{"compound": "Hf2CTe", "space_group": "R3m", "method": "r2SCAN", "volume of the conventional unit cell (hexagonal axes, 12 atoms) [Å³]": 210.4}
{"compound": "TiGeSi", "space_group": "C2/c", "method": "r2SCAN", "volume of the conventional unit cell (Z = 4) [Å³]": 178.7}
{"compound": "AlB2-type zirconium boride", "method": "r2SCAN", "volume of the conventional unit cell [Å³]": 30.84, "number of formula units Z": 1}
{"compound": "Fe3Al2Si", "space_group": "P-3m1", "method": "r2SCAN", "volume of the conventional unit cell [Å³]": 65.99, "number of atoms in the cell": 6}